Simulation summary

r2SCAN+U gives K2CrCl5·H2O (Pnma) a S_vib(50 K) of 47 J/(mol K), a S_vib(100 K) of 125 J/(mol K), a S_vib(200 K) of 246 J/(mol K), a S_vib(298 K) of 331 J/(mol K), a S_vib(600 K) of 495 J/(mol K) and a S_vib(1000 K) of 623 J/(mol K).
r2SCAN+rVV10 gives zinc-blende GaSb a S_vib(50 K) of 11.4 J/(mol K), a S_vib(100 K) of 29.2 J/(mol K), a S_vib(200 K) of 57.0 J/(mol K), a S_vib(298 K) of 75.6 J/(mol K), a S_vib(600 K) of 109.4 J/(mol K) and a S_vib(1000 K) of 134.8 J/(mol K). When GaSb (F-43m) is measured, the standard entropy is 76.1 J/(mol K) (298 K).
r2SCAN+U gives MgNiPdO4 (Imma) a S_vib(50 K) of 4.2 J/(mol K), a S_vib(100 K) of 20.3 J/(mol K), a S_vib(200 K) of 66.5 J/(mol K), a S_vib(298 K) of 112.0 J/(mol K), a S_vib(600 K) of 214.9 J/(mol K) and a S_vib(1000 K) of 299.6 J/(mol K).
DFT-r2SCAN predicts that Ti2Sn3O10 (Cmm2) has a S_vib(50 K) of 12 J/(mol K), a S_vib(100 K) of 54 J/(mol K), a S_vib(200 K) of 160 J/(mol K), a S_vib(298 K) of 258 J/(mol K), a S_vib(600 K) of 480 J/(mol K) and a S_vib(1000 K) of 662 J/(mol K).
r2SCAN+U gives Ba3Co10O17 (R-3m) a S_vib(50 K) of 36 J/(mol K), a S_vib(100 K) of 132 J/(mol K), a S_vib(200 K) of 366 J/(mol K), a S_vib(298 K) of 576 J/(mol K), a S_vib(600 K) of 1029 J/(mol K) and a S_vib(1000 K) of 1395 J/(mol K).
DFT-r2SCAN predicts that La2OSeF2 (R-3m) has a S_vib(50 K) of 15.6 J/(mol K), a S_vib(100 K) of 55.2 J/(mol K), a S_vib(200 K) of 125.4 J/(mol K), a S_vib(298 K) of 177.0 J/(mol K), a S_vib(600 K) of 276.0 J/(mol K) and a S_vib(1000 K) of 351.0 J/(mol K).
DFT-r2SCAN gives rock-salt MnN (Fm-3m) a S_vib(50 K) of 0.8 J/(mol K), a S_vib(100 K) of 6.2 J/(mol K), a S_vib(200 K) of 22.4 J/(mol K), a S_vib(298 K) of 37.2 J/(mol K), a S_vib(600 K) of 68.2 J/(mol K) and a S_vib(1000 K) of 92.8 J/(mol K).
DFT-r2SCAN predicts that Ca6GeO8 (Fm-3m) has a S_vib(50 K) of 8 J/(mol K), a S_vib(100 K) of 50 J/(mol K), a S_vib(200 K) of 171 J/(mol K), a S_vib(298 K) of 282 J/(mol K), a S_vib(600 K) of 514 J/(mol K) and a S_vib(1000 K) of 699 J/(mol K).
DFT-r2SCAN gives Sr6YSc(BO3)6 (R-3) a S_vib(50 K) of 42 J/(mol K), a S_vib(100 K) of 166 J/(mol K), a S_vib(200 K) of 410 J/(mol K), a S_vib(298 K) of 608 J/(mol K), a S_vib(600 K) of 1043 J/(mol K) and a S_vib(1000 K) of 1414 J/(mol K).
DFT-r2SCAN gives CdSO4 (Cmcm) a S_vib(50 K) of 13.8 J/(mol K), a S_vib(100 K) of 40.8 J/(mol K), a S_vib(200 K) of 87.0 J/(mol K), a S_vib(298 K) of 123.0 J/(mol K), a S_vib(600 K) of 204.0 J/(mol K) and a S_vib(1000 K) of 273.0 J/(mol K). When CdSO4 (orthorhombic, Pmn21) is measured, the standard entropy is 123 J/(mol K) (298 K).
r2SCAN+U predicts that Ca3V2Si3O12 (P-1) has a S_vib(50 K) of 8 J/(mol K), a S_vib(100 K) of 46 J/(mol K), a S_vib(200 K) of 170 J/(mol K), a S_vib(298 K) of 290 J/(mol K), a S_vib(600 K) of 570 J/(mol K) and a S_vib(1000 K) of 808 J/(mol K).
DFT-r2SCAN gives Mg2Si5N8 (Cc) a S_vib(50 K) of 4 J/(mol K), a S_vib(100 K) of 26 J/(mol K), a S_vib(200 K) of 93 J/(mol K), a S_vib(298 K) of 165 J/(mol K), a S_vib(600 K) of 354 J/(mol K) and a S_vib(1000 K) of 525 J/(mol K).
r2SCAN+rVV10 predicts that XeF4 (P21/c) has a S_vib(50 K) of 24.5 J/(mol K), a S_vib(100 K) of 60.5 J/(mol K), a S_vib(200 K) of 116.0 J/(mol K), a S_vib(298 K) of 156.5 J/(mol K), a S_vib(600 K) of 236.0 J/(mol K) and a S_vib(1000 K) of 298.5 J/(mol K). When it is measured, the standard entropy is 166.9 J/(mol K) (solid, 298.15 K).
DFT-r2SCAN gives Bi2TeO6 (P21/c) a S_vib(50 K) of 29.7 J/(mol K), a S_vib(100 K) of 72.9 J/(mol K), a S_vib(200 K) of 148.5 J/(mol K), a S_vib(298 K) of 211.5 J/(mol K), a S_vib(600 K) of 347.4 J/(mol K) and a S_vib(1000 K) of 456.3 J/(mol K).
r2SCAN+U predicts that CaMnP2O7 (P-1) has a S_vib(50 K) of 11 J/(mol K), a S_vib(100 K) of 46 J/(mol K), a S_vib(200 K) of 122 J/(mol K), a S_vib(298 K) of 187 J/(mol K), a S_vib(600 K) of 336 J/(mol K) and a S_vib(1000 K) of 463 J/(mol K).
DFT-r2SCAN gives Sc6Ru7Al16 (Fm-3m) a S_vib(50 K) of 38 J/(mol K), a S_vib(100 K) of 180 J/(mol K), a S_vib(200 K) of 496 J/(mol K), a S_vib(298 K) of 740 J/(mol K), a S_vib(600 K) of 1212 J/(mol K) and a S_vib(1000 K) of 1575 J/(mol K).
DFT-r2SCAN predicts that SrCu2O3 (Cmmm) has a S_vib(50 K) of 9.6 J/(mol K), a S_vib(100 K) of 37.8 J/(mol K), a S_vib(200 K) of 95.4 J/(mol K), a S_vib(298 K) of 141.6 J/(mol K), a S_vib(600 K) of 235.8 J/(mol K) and a S_vib(1000 K) of 309.6 J/(mol K).
DFT-r2SCAN predicts that PdAsS (P2_13) has a S_vib(50 K) of 6.9 J/(mol K), a S_vib(100 K) of 27.0 J/(mol K), a S_vib(200 K) of 64.2 J/(mol K), a S_vib(298 K) of 90.6 J/(mol K), a S_vib(600 K) of 140.7 J/(mol K) and a S_vib(1000 K) of 178.5 J/(mol K).
r2SCAN+rVV10 gives Sr3B2Se6 (C2/c) a S_vib(50 K) of 58 J/(mol K), a S_vib(100 K) of 157 J/(mol K), a S_vib(200 K) of 296 J/(mol K), a S_vib(298 K) of 389 J/(mol K), a S_vib(600 K) of 568 J/(mol K) and a S_vib(1000 K) of 704 J/(mol K).
r2SCAN+rVV10 predicts that NbOBr2 (C2) has a S_vib(50 K) of 15.6 J/(mol K), a S_vib(100 K) of 44.8 J/(mol K), a S_vib(200 K) of 93.2 J/(mol K), a S_vib(298 K) of 127.2 J/(mol K), a S_vib(600 K) of 192.4 J/(mol K) and a S_vib(1000 K) of 242.4 J/(mol K).
r2SCAN+rVV10 gives Y6PdBr10 (P-1) a S_vib(50 K) of 126 J/(mol K), a S_vib(100 K) of 309 J/(mol K), a S_vib(200 K) of 564 J/(mol K), a S_vib(298 K) of 726 J/(mol K), a S_vib(600 K) of 1018 J/(mol K) and a S_vib(1000 K) of 1232 J/(mol K).
r2SCAN+rVV10 predicts that Cu2BeSiTe4 (I-42m) has a S_vib(50 K) of 40.0 J/(mol K), a S_vib(100 K) of 105.6 J/(mol K), a S_vib(200 K) of 207.2 J/(mol K), a S_vib(298 K) of 277.6 J/(mol K), a S_vib(600 K) of 410.4 J/(mol K) and a S_vib(1000 K) of 511.2 J/(mol K).
DFT-r2SCAN predicts that KVO3 (Pbcm) has a S_vib(50 K) of 16.0 J/(mol K), a S_vib(100 K) of 43.5 J/(mol K), a S_vib(200 K) of 90.5 J/(mol K), a S_vib(298 K) of 126.0 J/(mol K), a S_vib(600 K) of 200.0 J/(mol K) and a S_vib(1000 K) of 260.0 J/(mol K).
r2SCAN+rVV10 predicts that Zr2Se3S (Pmn2_1) has a S_vib(50 K) of 22.8 J/(mol K), a S_vib(100 K) of 70.8 J/(mol K), a S_vib(200 K) of 151.2 J/(mol K), a S_vib(298 K) of 205.8 J/(mol K), a S_vib(600 K) of 306.6 J/(mol K) and a S_vib(1000 K) of 382.2 J/(mol K).
DFT-r2SCAN predicts that CaBi2O6 (P-31m) has a S_vib(50 K) of 18.0 J/(mol K), a S_vib(100 K) of 55.8 J/(mol K), a S_vib(200 K) of 132.3 J/(mol K), a S_vib(298 K) of 196.2 J/(mol K), a S_vib(600 K) of 333.9 J/(mol K) and a S_vib(1000 K) of 444.6 J/(mol K).
r2SCAN+rVV10 predicts that Ba2Ca2BiPO (I4mm) has a S_vib(50 K) of 38.5 J/(mol K), a S_vib(100 K) of 101.5 J/(mol K), a S_vib(200 K) of 196.7 J/(mol K), a S_vib(298 K) of 260.4 J/(mol K), a S_vib(600 K) of 378.7 J/(mol K) and a S_vib(1000 K) of 466.9 J/(mol K).
r2SCAN+rVV10 predicts that SO2 (Aea2) has a S_vib(50 K) of 15.9 J/(mol K), a S_vib(100 K) of 39.9 J/(mol K), a S_vib(200 K) of 71.7 J/(mol K), a S_vib(298 K) of 93.0 J/(mol K), a S_vib(600 K) of 135.0 J/(mol K) and a S_vib(1000 K) of 169.8 J/(mol K).
r2SCAN+rVV10 predicts that Zn4Te3Se (P-43m) has a S_vib(50 K) of 48.8 J/(mol K), a S_vib(100 K) of 126.4 J/(mol K), a S_vib(200 K) of 241.6 J/(mol K), a S_vib(298 K) of 316.8 J/(mol K), a S_vib(600 K) of 452.8 J/(mol K) and a S_vib(1000 K) of 554.4 J/(mol K).
DFT-r2SCAN gives C54 TiGe2 a S_vib(50 K) of 5.7 J/(mol K), a S_vib(100 K) of 26.1 J/(mol K), a S_vib(200 K) of 63.9 J/(mol K), a S_vib(298 K) of 90.9 J/(mol K), a S_vib(600 K) of 141.0 J/(mol K) and a S_vib(1000 K) of 178.8 J/(mol K).
DFT-r2SCAN gives Cs2AsOF5 (I4mm) a S_vib(50 K) of 54.9 J/(mol K), a S_vib(100 K) of 117.9 J/(mol K), a S_vib(200 K) of 210.6 J/(mol K), a S_vib(298 K) of 279.9 J/(mol K), a S_vib(600 K) of 421.2 J/(mol K) and a S_vib(1000 K) of 531.9 J/(mol K).
DFT-r2SCAN gives monoclinic PbSeO4 a S_vib(50 K) of 25.2 J/(mol K), a S_vib(100 K) of 61.8 J/(mol K), a S_vib(200 K) of 118.8 J/(mol K), a S_vib(298 K) of 160.8 J/(mol K), a S_vib(600 K) of 249.6 J/(mol K) and a S_vib(1000 K) of 322.2 J/(mol K). When it is measured, the standard entropy is 40.1 cal/(mol K) (298 K).
DFT-r2SCAN predicts that SnV4S8 (F-43m) has a S_vib(50 K) of 21 J/(mol K), a S_vib(100 K) of 84 J/(mol K), a S_vib(200 K) of 224 J/(mol K), a S_vib(298 K) of 330 J/(mol K), a S_vib(600 K) of 543 J/(mol K) and a S_vib(1000 K) of 705 J/(mol K).